First-principles data

O$_{60}$Ga$_{40}$ glass, gallium-site iron ($\mathrm{Fe_{Ga}}$), mean across sites by r2SCAN meta-GGA (remark: the same calculation in HSE06 failed its lab check; a learned potential made the glass; only 2 of 6 sites gave a value) -> E(−1/−2) - E$_{VBM}$ 3.84 eV
tetragonal Ge$_{3}$O$_{4}$ [P4$_{2}$/mbc, #135], oxygen-site chlorine ($\mathrm{Cl_{O}}$), Wyckoff position 8g (0.33, 0.83, 0.25) by HSE06 hybrid DFT -> E(+1/0) - E$_{VBM}$ 2.32 eV, donor ionization energy (+1/0) 0.86 eV, acceptor ionization energy (0/−1) 2.55 eV, E$_{CBM}$ - E(0/−1) 0.63 eV
molybdenite (MoS$_{2}$) [P6$_{3}$/mmc, #194], missing sulfur atom ($\mathrm{v_{S}}$) by DD-RSH-CAM -> acceptor ionization energy (0/−1) 0.81 eV, E$_{CBM}$ - E(0/−1) 0.66 eV
Si, substitutional tin paired with substitutional selenium ($\mathrm{Sn_{Si}}$–$\mathrm{Se_{Si}}$) by HSE06 hybrid DFT -> E(+2/+1) - E$_{VBM}$ 0.61 eV, E$_{CBM}$ - E(+2/+1) 0.54 eV, E(+1/0) - E$_{VBM}$ 0.95 eV, donor ionization energy (+1/0) 0.20 eV
CaF2 [Fm-3m], F vacancy by r2SCAN with HSE06 band edges -> E(+1/0) - E$_{VBM}$ 7.44 eV, donor ionization energy (+1/0) 2.01 eV, acceptor ionization energy (0/−1) 8.55 eV, E$_{CBM}$ - E(0/−1) 0.90 eV
double perovskite La$_{2}$MgGeO$_{6}$, germanium-site antimony ($\mathrm{Sb_{Ge}}$) by HSE06 hybrid DFT -> E(+1/−1) - E$_{VBM}$ 4.74 eV, E$_{CBM}$ - E(+1/−1) 1.26 eV, E(−1/−2) - E$_{VBM}$ 5.82 eV, E$_{CBM}$ - E(−1/−2) 0.17 eV, E(−2/−3) - E$_{VBM}$ 5.90 eV, E$_{CBM}$ - E(−2/−3) 0.10 eV
In2SnO5 [Cmcm], Sn on In's site by HSE06 hybrid DFT -> E(+1/0) - E$_{VBM}$ 2.89 eV, donor ionization energy (+1/0) 0.03 eV
orthorhombic Cu$_{2}$GeS$_{3}$ [Imm2, #44], sulfur-site nitrogen ($\mathrm{N_{S}}$), crystallographic site 2b, atomic coordinates (0, 0.5, 0.26) by r2SCAN with HSE06 band edges -> acceptor ionization energy (0/−1) 0.04 eV, E$_{CBM}$ - E(0/−1) 0.61 eV